formula; symmetry; theory; result
Ga₂AlCd₃Sb₃Te₃; #8; DFT-r2SCAN; unit cell volume (24 atoms) 765.5 Å³
Pt₃NiS₄; #69; DFT (LDA); volume of the unit cell (32 atoms) 552.4 Å³
europium orthochromite (CrEuO₃); -; r2SCAN+U; "volume of the unit cell 224.0 Å³; number of atoms in the cell 20"
FePd2Ni5; I4/mmm; MACE-MPA-0 (machine-learned potential); "volume of the conventional unit cell 196.7 Å³; number of atoms in the cell 16"
NiCuYS₄; #156; r2SCAN+rVV10; "conventional cell volume (Z = 1) 131.7 Å³; volume per atom 18.82 Å³"
ordered Hf₀.₇₅Ti₀.₂₅C; #166; DFT (LDA); "cell volume V (hexagonal axes, 24 atoms) 274.7 Å³; volume per atom 11.45 Å³"
Na₂CsH₂F; #71; r2SCAN+rVV10; "unit cell volume 218.3 Å³; number of formula units Z 2; volume per atom 18.19 Å³"
BiNb; #129; DFT-r2SCAN; "volume of the conventional unit cell 100.4 Å³; number of atoms in the cell 4; volume per atom 25.10 Å³"
Ag12AlGa5; P-62m; r2SCAN+rVV10; "unit-cell volume (18 atoms) 295.6 Å³; volume per atom 16.42 Å³"
PbSi₅C₆; #157; mBEEF; "volume of the conventional unit cell 135.4 Å³; number of formula units Z 1; volume per atom 11.28 Å³"
ZB GaAs; -; DFT-r2SCAN; cell volume (Z = 4) 182.0 Å³
Sn₅OS₄; #139; MACE-MPA-0 (machine-learned potential); "unit cell volume (20 atoms) 476.1 Å³; volume per atom 23.81 Å³"